Computed values

Mn2Pd8S in Immm, orthorhombic; DFT (r2SCAN); maximum local spin magnetic moment μ_spin within a sphere 4.23 μB